Computed values

| crystal | symmetry | case | theory | remark | result |
|---|---|---|---|---|---|
| monoclinic Mg2 N8 Si5 | Cc, monoclinic | - | r²SCAN | - | magnetic moment per atom 0.00 μ_B/atom |
| hexagonal B2 Cl3 I3 | P-6, hexagonal | under 1 GPa pressure | rev-vdW-DF2 | - | V/N 30.9 Å3/atom |
| monoclinic Mg1 O4 W1 | C2/c, monoclinic | at T = 600 K | r2SCAN+rVV10 | - | phonon thermal conductivity 2.7 W/(m K); κ_L (isotopically pure) 2.7 W/(m K); phonon thermal conductivity for a grain size of 100 nm 2.4 W/(m K); lattice contribution to the thermal diffusivity 0.84 mm²/s; isochoric heat capacity per unit volume 3.21 MJ/(m³ K); mode-heat-capacity-weighted average anharmonic linewidth as a percentage of frequency 6.1 |
| Ra2YUO6 | I4/m | - | HSE06 | - | max abs(m) in U atomic spheres 0.88 μB |
| amorphous Ni52W36N12 | - | - | r²SCAN | a learned potential made the glass; this method failed its lab check | sum of electronic and vibrational thermal conductivities at room temperature 5.08 W/(m K); charge-carrier thermal conductivity at room temperature 4.55 W/(m K); vibrational thermal conductivity κ_vib (300 K) 0.53 W/(m K) |
| I-42d CuInS2(101) on Pnnm FeAs2(001) | - | - | r2SCAN+rVV10 with HSE06 band edges | - | valence band offset E_v(CuInS2) − E_v(FeAs2) -0.167 eV; conduction band offset E_c(CuInS2) − E_c(FeAs2) -0.303 eV |
| lisiguangite (BiCuPtS3) | - | Sn_Bi defect, in the growth regime where the defect forms most readily | r2SCAN with HSE06 band edges | - | E_f(q = 0, E_F = E_VBM) 0.93 eV; E_f(q = -1, E_F = E_VBM) 1.02 eV |
| orthorhombic Ag5 Ni1 Pt4 | Pmmm, orthorhombic | in the unit cell of Co5Pt4Ni | HSEsol | - | calculated band gap 0.00 eV |
| triclinic C26H24Br2CuN4O8 | P-1, triclinic | - | r2SCAN+rVV10 | - | mean Bader effective charge Q_B of N -1.33 e; mean Bader effective charge Q_B of H 0.26 e; mean Bader effective charge Q_B of Cu 1.22 e; mean Bader effective charge Q_B of C 0.32 e; mean Bader effective charge Q_B of O -1.25 e; mean Bader effective charge Q_B of Br -0.10 e |
| orthorhombic Ag1 K2 P1 | Cmcm, orthorhombic | at T = 300 K | r2SCAN+rVV10 | - | phonon thermal conductivity 1.9 W/(m K); κ_L (isotopically pure) 1.9 W/(m K); phonon thermal conductivity for a grain size of 100 nm 1.6 W/(m K); lattice contribution to the thermal diffusivity 1.3 mm²/s; isochoric heat capacity per unit volume 1.45 MJ/(m³ K); mode-heat-capacity-weighted average anharmonic linewidth as a percentage of frequency 2.7 |
| monoclinic As6 Ba1 Pt4 | C2/c, monoclinic | - | r2SCAN+SOC | The undoped crystal's own electrons and holes change the coefficient by 10 μV/K or more up to 10¹⁸ per cm³ at 600 K and up to 10¹⁹ at 900 K, and the second set's often at heavier doping and lower temperature too. Those values, of which some even have their sign reversed, hang on the gap, and on giving electrons and holes the same relaxation time. r2SCAN usually makes a gap too narrow. HSE06 gives these bands a gap of 0.64 eV | intrinsic carrier density at room temperature 2.6e+15 cm⁻³; intrinsic carrier density at 600 K 6.5e+17 cm⁻³; intrinsic carrier density at 900 K 6.2e+18 cm⁻³ |
| CsYCdSe3 | Cmcm | Y on Cd's site, in the growth that favours it most | r2SCAN+rVV10 with HSE06 band edges | further charges may be stable | formation energy ΔE_f with the Fermi level at the center of the bandgap 1.50 eV |